Within r2SCAN meta-GGA, TeO2F2 (I4_1md) is found to have a net moment per formula unit of 0.00 μB.
BaPd6TiSe2S6 (R-3) was studied in r2SCAN meta-GGA (remark: the magnetic order is undecided), where its net magnetic moment equals 0.00 μB/formula unit.
Within HSE06+D3, TiZnSb2 (I-42d) is found to have a net moment of 0.00 μB per formula unit.
ZrNbO4 (I41md) was studied in r2SCAN meta-GGA, where its magnetic moment equals 1.00 μB per formula unit.
NbVB3 (Cmcm) was studied in r2SCAN meta-GGA, where its total spin moment equals 0.00 μB per formula unit.
Ca4Cu3Am2O8Cl4 (I4/mmm) was studied in r²SCAN+U+rVV10, where its net moment per formula unit equals 0.00 μB.
RhCo2Pt2Al5 (P4/mmm) was studied in optB88-vdW (remark: another spin order may be lower), where its total spin moment per formula unit equals 0.72 μB.
SrMnBi2 (P4/nmm) was studied in HSE06 hybrid DFT, where its magnetic moment per formula unit equals 0.00 μB.
Pb2LaF7 (I4) was studied in r2SCAN meta-GGA, where its net magnetic moment equals 0.00 μB/formula unit.
Within WC, Heusler FeCo2Ga is found to have a magnetic moment of 5.00 μB per formula unit.
MnFe3 (Pm-3m) was studied in r2SCAN meta-GGA, where its magnetic moment per formula unit equals 12.14 μB.
Within DFT-LDA, Zr2Co2Au (Immm) is found to have a magnetic moment of 0.00 μB/formula unit.
Cs2PdH6 (Fm-3m) was studied in r2SCAN meta-GGA, where its total magnetic moment per formula unit equals 0.00 μB.
CsRb(N3)2 (R-3m) was studied in r2SCAN meta-GGA, where its total spin moment per formula unit equals 0.00 μB.
Within DFT (PBEsol), iron phosphate (C2) is found to have a net moment of 0.00 μB per formula unit.
SnVS3Se (Pm) was studied in rVV10 (remark: another spin order may be lower), where its magnetic moment equals 0.73 μB per formula unit.